Computed values

r²SCAN run on ZrTi5C3 (C2/m) finished: states at the Fermi level per eV per atom of its element (Zr 4d) = 0.58, states at the Fermi level per eV per atom of its element (Ti 3d) = 0.86, states at the Fermi level per eV per atom of its element (C 2p) = 0.056